Computed values

crystal; symmetry; method; result
trigonal Mg2Hg4STe5; P3m1, trigonal; r2SCAN; "cell volume V 398.0 Å³; number of formula units Z 1"
Zr2MoSnTe8; P2/m; PBE; unit cell volume (Z = 1) 375.1 Å³
tetragonal Nb2VO6; P4_2/mnm, tetragonal; r2SCAN; cell volume (Z = 2) 205.7 Å³
orthorhombic CS2; Pbcn, orthorhombic; r²SCAN+D3(BJ); conventional cell volume (12 atoms) 313.4 Å³
hexagonal PF5; P6_3/mmc, hexagonal; PET-MAD-S 1.6+D3(BJ) (machine-learned potential); "volume of the unit cell 151.7 Å³; number of atoms in the cell 12"
orthorhombic Tl2Nb2O7; I2_12_12_1, orthorhombic; SCAN; "volume of the unit cell (Z = 4) 605.9 Å³; volume per atom 13.77 Å³"
Ga2TeSe; R3m; revPBE+D3(BJ); "cell volume (hexagonal axes) 329.8 Å³; number of atoms in the cell 12; volume per atom 27.48 Å³"
trigonal AlBP2; P3m1, trigonal; PBE; "conventional cell volume 64.68 Å³; number of atoms in the cell 4"
orthorhombic PdPtSi2; Pmc2_1, orthorhombic; SevenNet-l3i5 (machine-learned potential); "cell volume 122.3 Å³; number of atoms in the cell 8"
monoclinic C14H20Se4; P2_1/c, monoclinic; r²SCAN+rVV10; "unit-cell volume 785.8 Å³; number of atoms in the cell 76"
hexagonal CoMoAs2; P6_3/mmc, hexagonal; MACE-MPA-0 (machine-learned potential); unit cell volume (8 atoms) 120.8 Å³
cubic SiPb; F-43m, cubic; SevenNet-l3i5 (machine-learned potential); "cell volume V 256.4 Å³; number of formula units Z 4; volume per atom 32.05 Å³"